Simulation summary

crystal  space group  system  method  remark  result
SnGeO<sub>4</sub>  #82  -  r2SCAN+rVV10  -  shear modulus 8 GPa; Young's modulus 22 GPa
La<sub>2</sub>IrZn<sub>7</sub>  #115  -  r2SCAN  -  calculated band gap with spin-orbit coupling 0.00 eV
MgCdSn<sub>2</sub>As<sub>4</sub>  #82  lithium substituting for cadmium  HSE06  -  transition level above valence band (0/-1) 0.02 eV; transition level below conduction band (0/-1) 0.82 eV
Cu<sub>3</sub>Si  #139  -  r2SCAN  -  plasma energy 7.4 eV; root mean square Fermi speed 0.94 ×10⁶ m/s; coupling weighted logarithmic mean phonon energy 20 meV; coupling weighted root mean square phonon energy 24 meV; lambda times mean square phonon energy 150 meV²; phonon energy below which half of lambda lies 21 meV
amorphous Ge15Se85  -  -  r2SCAN with HSE06's shift  a learned potential made the glass; this method failed a lab check: Tauc gap, between like materials  calculated Tauc gap 1.543 eV
W<sub>4</sub>Si<sub>3</sub>Ge<sub>5</sub>  #44  under 15 GPa pressure  r2SCAN+SOC  -  density of states within about 0.4 eV of the Fermi level 0.150 states/eV per atom
MgAg6Ga5  C2/m  -  r2SCAN  -  width of hyperbolic range 0.00 eV; mean interband ε2 from 800 to 2500 nm 59
ZnBeSe2  P-4m2  -  r2SCAN+rVV10  -  formation energy -0.86 eV/atom